Computed values

PBEsol, with HSE06's band energies predicts that MgCd3Se4 (I-42m) (carriers: holes) has a hole mobility from full matrix elements, along the best axis of 37 cm²/(V s), a hole mobility in the basal plane, where the crystal is tetragonal, trigonal or hexagonal of 37 cm²/(V s), a hole mobility along c, where the crystal is tetragonal, trigonal or hexagonal of 36 cm²/(V s), a weighted hole mobility, the mobility times the density-of-states mass to the power 3/2 of 47 cm²/(V s), a momentum relaxation time of holes of 19 fs and a size of the Seebeck coefficient with 10¹⁸ holes per cm³, by that model of 500 μV/K.

r²SCAN+rVV10 with HSE06 band edges gives tin replacing bismuth in BiScTe3 (R3m) (at the allowed chemical potentials that minimize its formation energy) a formation energy with Fermi level in mid gap of -0.46 eV.

r²SCAN with HSE06 band edges predicts that interstitial Sr in Sr4Nb2O9 (P63/m) (in the growth that favours it most) (remark: further charges may be stable) has a formation energy with Fermi level at valence band top (charge +2) of -5.76 eV, a formation energy with Fermi level at valence band top (charge +1) of -2.42 eV and a formation energy with Fermi level at valence band top (charge 0) of 1.57 eV.

r2SCAN gives MgPt8In2 (Immm) a nearest neighbours (Mg–Pt) of 2.73 Å, a nearest neighbours (Pt–In) of 2.73 Å and a nearest neighbours (Pt–Pt) of 2.77 Å.

r²SCAN+U gives CuFe2Ti3(PO4)6 (P1) a field gradient Vzz (Cu) of 26.4 ×10²¹ V/m², a field gradient's asymmetry (Cu) of 0.36, a quadrupole coupling size (Cu) of 140 MHz and a highest NQR line (Cu) of 71.7 MHz.

r²SCAN+rVV10 predicts that Nb3SI7 (P21/c) has a mean Bader basin volume (Nb) of 14.7 Å³, a mean Bader basin volume (S) of 26.8 Å³ and a mean Bader basin volume (I) of 43.8 Å³.

r2SCAN predicts that CeIrAl4Ga2 (P4/mmm) (+2.25% shear deformation between [110] and [001]) has a mean distance to the nearest neighbour of 2.560 Å, a shortest distance from Al to its first shell of neighbours of 2.507 Å and a longest distance from Al to its first shell of neighbours of 3.016 Å.

r²SCAN + SOC predicts that MnFe2PtN (P4/mmm) has an orbital moments (spins along c, Pt) of 0.102 μB and an orbital moments (spins along c, N) of 0.002 μB.

r2SCAN gives La2Ir3AgGe4 (P-4m2) an interband ε2 (3 eV) of 10 and an interband ε2 (5 eV) of 9.1.

r2SCAN gives Ca3Co4Ge4 (I-43m) a magnetic moment of 0.0 μB/atom.

r²SCAN+rVV10 predicts that a (211) slab of Pa3Sb4 (I-43d) (outermost layer a half layer of Sb, subsurface Sb and Pa) has a mean surface energy of 1.21 J/m² and a mean tensile surface stress averaged over directions of 1.0 N/m.

r²SCAN+rVV10 gives amorphous hafnium lanthanum oxide (La/(Hf+La) = 0.07) (remark: a learned potential made the glass) a density of 9.20 g/cm³.